Simulation summary

YCu2In5 in Immm / DFT (r2SCAN) / cell volume (Z = 2): 345.6 Å³
LiMgC₁₂ in P6/mmm, hexagonal / DFT-PBE / volume of the unit cell: 122.9 Å³ / number of atoms in the cell: 14
Al / DFT (r2SCAN) / conventional cell volume: 63.71 Å³ / number of atoms in the cell: 4 / volume per atom: 15.93 Å³
SrV₂O₆ in C2/m, monoclinic / r²SCAN+D3(BJ) / volume of the conventional unit cell (18 atoms): 231.3 Å³ / volume per atom: 12.85 Å³
ScSnTe in P4/nmm / DFT (r2SCAN) / volume of the conventional unit cell (Z = 2): 151.7 Å³
LiAgZn₂ in Fm3̄m, cubic / MACE-MPA-0 (machine-learned potential) / cell volume (16 atoms): 245.1 Å³ / volume per atom: 15.32 Å³
NbCoSi in P4/nmm, tetragonal / DFT (LDA) / unit cell volume: 77.82 Å³ / number of atoms in the cell: 6
Rb₂AgVS₄ in Fddd, orthorhombic / vdW-DF2 / volume of the unit cell: 1940 Å³ / number of formula units Z: 8
CaTaIr in P4/nmm, tetragonal / PET-OMAD-S (machine-learned potential) / conventional cell volume: 136.1 Å³ / number of formula units Z: 2
InPd₄BiSb₂ in Imm2, orthorhombic / hybrid DFT (HSE06) / volume of the conventional unit cell: 331.1 Å³ / number of formula units Z: 2 / volume per atom: 20.69 Å³
YNi₂Ga₃ in P6/mmm, hexagonal / DFT (r2SCAN) / cell volume V: 278.1 Å³ / number of atoms in the cell: 18 / volume per atom: 15.45 Å³
TlOF in Pnma, orthorhombic / DFT (r2SCAN) / unit-cell volume (Z = 4): 161.3 Å³ / volume per atom: 13.44 Å³
HfNb₃Fe₈ in P3m1, trigonal / DFT (r2SCAN) / volume of the unit cell (12 atoms): 167.0 Å³
RbZnAs in P6₃/mmc, hexagonal / optB88-vdW / unit cell volume (Z = 2): 174.9 Å³
rock-salt NaCl in Fm-3m / DFT-PBE / cell volume (Z = 4): 184.5 Å³ / volume per atom: 23.07 Å³
CuY2PSe2 in I-4m2 / DFT (LDA) / conventional cell volume: 317.8 Å³ / number of formula units Z: 2
ordered PbSe₀.₅Te₀.₅ in R3̄m, rhombohedral / DFT-PBE / volume of the conventional unit cell (hexagonal axes, 12 atoms): 390.4 Å³
Y₂GeTe₇ in Pm, monoclinic / r²SCAN+D4 / cell volume V: 309.3 Å³ / number of formula units Z: 1
TaNbN2 in P3m1 / DFT (r2SCAN) / unit-cell volume (4 atoms): 52.18 Å³
Rb₃InSn₄ in Cmcm, orthorhombic / DFT (r2SCAN) / unit-cell volume (32 atoms): 1409 Å³
CsLiIr₄Si₃ in P4/mmm, tetragonal / DFT-PBE / cell volume (9 atoms): 171.1 Å³ / volume per atom: 19.01 Å³
FrCrSe2 in R3m / DFT-PBEsol / unit cell volume (hexagonal axes): 311.3 Å³ / number of formula units Z: 3
Cs₂Ti₅O₁₁ in C2/m, monoclinic / DFT (r2SCAN) / unit-cell volume (Z = 4): 1130 Å³
rutile TiO2 in P42/mnm / DFT-PBE / conventional cell volume (6 atoms): 63.95 Å³ / volume per atom: 10.66 Å³